Calculated properties

Formula & Space group & System & Theory & Result & lab value \\
\hline
TiFeCoSi & No. 216 & (001) biaxial strain, ε$_∥$ = +1.5%, ε$_⊥$ = 0 & PBEsol+DMFT & electronic heat capacity coefficient γ 24.540 mJ/(mol K²) & - \\
Ru2CoNi2 & C2/m & - & PBEsol+DMFT & electronic heat capacity coefficient γ 58.05 mJ/(mol K²) & - \\
Nb$_4$MoFe & No. 123 & - & r²SCAN & energy above hull 39 meV/atom; cohesive energy 6.02 eV/atom; states at Fermi level 0.67 per eV per atom; unenhanced Sommerfeld coefficient 9.54 mJ/(mol K²); density 8.77 g/cm³ & - \\
BiAsO4 & P21/c & - & r²SCAN & vibrational entropy (50 K) 16.2 J/(mol K); vibrational entropy (100 K) 45.6 J/(mol K); vibrational entropy (200 K) 98.4 J/(mol K); vibrational entropy (298 K) 139.8 J/(mol K); vibrational entropy (600 K) 228.6 J/(mol K); vibrational entropy (1000 K) 300.6 J/(mol K) & BiAsO4 (phase not stated): standard entropy 168.07 J/(mol K) (298.15 K) \\
Ca$_2$RhCuGa & No. 44 & - & PBEsol+DMFT & electronic heat capacity coefficient γ 5.330 mJ/(mol K²) & - \\
FeB$_2$(10-10) surface & No. 194 & film thickness 9.6 Å & PBEsol+DMFT & electronic heat capacity coefficient γ 4.902 mJ/(mol K²) & - \\
Cu2CdSnTe2S2 & Fmm2 & - & r2SCAN+rVV10 & energy above hull 58 meV/atom; cohesive energy 3.37 eV/atom; states at Fermi level 0.007 per eV per atom; unenhanced Sommerfeld coefficient 0.128 mJ/(mol K²); density 5.61 g/cm³; formation energy with spin-orbit coupling -0.335 eV/atom & - \\
Mg(H2SO4)2(HSO4)2 & P21/c & - & r2SCAN+rVV10 & vibrational entropy (50 K) 43 J/(mol K); vibrational entropy (100 K) 122 J/(mol K); vibrational entropy (200 K) 267 J/(mol K); vibrational entropy (298 K) 389 J/(mol K); vibrational entropy (600 K) 691 J/(mol K); vibrational entropy (1000 K) 972 J/(mol K) & - \\
Y$_5$RuZn$_4$ & No. 123 & - & r²SCAN & energy above hull 14 meV/atom; cohesive energy 3.67 eV/atom; states at Fermi level 0.78 per eV per atom; unenhanced Sommerfeld coefficient 18.3 mJ/(mol K²); density 6.08 g/cm³ & - \\
ZnGa$_2$S$_4$ & No. 111 & - & r²SCAN & isochoric heat capacity (50 K) 37.1 J/(mol K); isochoric heat capacity (100 K) 84.0 J/(mol K); isochoric heat capacity (200 K) 136.5 J/(mol K); isochoric heat capacity (298 K) 155.4 J/(mol K); isochoric heat capacity (600 K) 169.4 J/(mol K); isochoric heat capacity (1000 K) 172.9 J/(mol K) & ZnGa2S4 (phase not stated): heat capacity 164.6 J/(mol K) (300 K, smoothed values) \\
Cr$_3$Fe & No. 63 & -2.4% (001) biaxial strain & PBEsol+DMFT & electronic heat capacity coefficient γ 43.80 mJ/(mol K²) & - \\
EuIn$_2$P$_2$ & No. 194 & - & r2SCAN+rVV10 & energy above hull 0.0 meV/atom; cohesive energy 3.75 eV/atom; states at Fermi level 0.03 per eV per atom; unenhanced Sommerfeld coefficient 0.40 mJ/(mol K²); density 5.84 g/cm³ & density 5.799 g/cm³ (hexagonal, single crystal, 90 K, X-ray density from lattice parameters) \\
BaIr$_2$GaGe & No. 107 & - & r²SCAN & energy above hull 25 meV/atom; cohesive energy 5.25 eV/atom; states at Fermi level 0.35 per eV per atom; unenhanced Sommerfeld coefficient 4.10 mJ/(mol K²); density 10.59 g/cm³; formation energy with spin-orbit coupling -0.627 eV/atom & - \\
BaCaNi & No. 11 & - & PBEsol+DMFT & electronic heat capacity coefficient γ 3.891 mJ/(mol K²) & - \\
SrCaMg & No. 129 & - & r2SCAN+rVV10, harmonic & ratio of the lowest phonon gap's upper edge to its lower (1 if there is no gap) by r2SCAN 1; zero-point energy by r2SCAN 21.4 meV per atom; vibrational entropy at 298 K by r2SCAN 127.2 J/(mol K) & - \\
MgZnPtO$_4$ & No. 74 & - & r²SCAN & vibrational entropy (50 K) 6.3 J/(mol K); vibrational entropy (100 K) 25.9 J/(mol K); vibrational entropy (200 K) 74.2 J/(mol K); vibrational entropy (298 K) 119.0 J/(mol K); vibrational entropy (600 K) 221.9 J/(mol K); vibrational entropy (1000 K) 306.6 J/(mol K) & - \\
VWC2 & P4/mmm & - & PBEsol+DMFT & electronic heat capacity coefficient γ 5.928 mJ/(mol K²) & - \\
Y5CTe5 & C2/m & - & r2SCAN+rVV10 & energy above hull 79 meV/atom; cohesive energy 5.22 eV/atom; states at Fermi level 0.26 per eV per atom; unenhanced Sommerfeld coefficient 6.8 mJ/(mol K²); density 5.76 g/cm³; formation energy with spin-orbit coupling -1.402 eV/atom & - \\
TbTiTaN$_4$ & No. 62 & - & PET-OMat, harmonic, on a structure that the potential relaxed and DFT didn't & ratio of the lowest phonon gap's upper edge to its lower (1 if there is no gap) by a learned potential 1; zero-point energy by a learned potential 67.4 meV per atom; vibrational entropy at 298 K by a learned potential 139.3 J/(mol K) & - \\
spinel ZnIn2O4 & Fd-3m & - & r2SCAN, harmonic & vibrational entropy at 298 K by r2SCAN 146.3 J/(mol K); highest phonon at Γ without the LO shift by r2SCAN 596 cm⁻¹; most imaginary phonon (negative, or 0 if there is none) by r2SCAN 0 cm⁻¹; lowest optical phonon at Γ (negative if imaginary) by r2SCAN 80 cm⁻¹; mean phonon frequency by r2SCAN 320 cm⁻¹; zero-point energy by r2SCAN 59.6 meV per atom & - \\
BaNiSi$_2$ & No. 59 & - & r²SCAN & energy above hull 0.0 meV/atom; cohesive energy 4.58 eV/atom; states at Fermi level 0.40 per eV per atom; unenhanced Sommerfeld coefficient 3.76 mJ/(mol K²); density 5.06 g/cm³ & - \\
Au$_{14}$GaSb & No. 38 & - & r²SCAN & energy above hull 63 meV/atom; cohesive energy 3.30 eV/atom; states at Fermi level 0.29 per eV per atom; unenhanced Sommerfeld coefficient 11.0 mJ/(mol K²); density 16.8 g/cm³; formation energy with spin-orbit coupling 0.032 eV/atom & - \\
Ba$_3$Ag$_2$Sn$_2$ & No. 12 & - & r²SCAN & energy above hull 52 meV/atom; cohesive energy 3.18 eV/atom; states at Fermi level 0.57 per eV per atom; unenhanced Sommerfeld coefficient 9.52 mJ/(mol K²); density 5.75 g/cm³; formation energy with spin-orbit coupling -0.558 eV/atom & - \\
TiPt$_7$ & No. 187 & - & PBEsol+DMFT & electronic heat capacity coefficient γ 25.584 mJ/(mol K²) & - \\
Sc$_3$IrPd$_2$ & No. 65 & - & r²SCAN & energy above hull 8 meV/atom; cohesive energy 5.56 eV/atom; states at Fermi level 0.55 per eV per atom; unenhanced Sommerfeld coefficient 7.74 mJ/(mol K²); density 8.57 g/cm³; formation energy with spin-orbit coupling -0.979 eV/atom & - \\
Cu2HgSnTe4 & I-42m & - & r2SCAN, harmonic, at constant volume & harmonic heat capacity at 298 K by r2SCAN 194.4 J/(mol K) & - \\
Mo6GaSi & Pm-3 & - & PBEsol+DMFT & electronic heat capacity coefficient γ 10.424 mJ/(mol K²) & - \\
TiTaSn & - & (001) slab, thickness ~7 Å, Sb replacing the outermost Sn atoms & PBEsol+DMFT & electronic heat capacity coefficient γ 5.955 mJ/(mol K²) & - \\
Co2CuGe3 & Pnma & - & PET-MAD, harmonic, on a structure that the potential relaxed and DFT didn't & ratio of the lowest phonon gap's upper edge to its lower (1 if there is no gap) by a learned potential 1; zero-point energy by a learned potential 34.7 meV per atom; vibrational entropy at 298 K by a learned potential 182.4 J/(mol K) & - \\
Au$_6$InSb & No. 139 & - & r²SCAN & energy above hull 58 meV/atom; cohesive energy 3.21 eV/atom; states at Fermi level 0.28 per eV per atom; unenhanced Sommerfeld coefficient 5.28 mJ/(mol K²); density 15.23 g/cm³; formation energy with spin-orbit coupling -0.020 eV/atom & - \\
LaIrFeB$_2$ & No. 119 & - & PBEsol+DMFT & electronic heat capacity coefficient γ 3.980 mJ/(mol K²) & - \\
VCuSn2 & P4/nmm & - & r²SCAN & energy above hull 178 meV/atom; cohesive energy 3.66 eV/atom; states at Fermi level 0.46 per eV per atom; unenhanced Sommerfeld coefficient 4.40 mJ/(mol K²); density 7.84 g/cm³; formation energy with spin-orbit coupling 0.115 eV/atom & - \\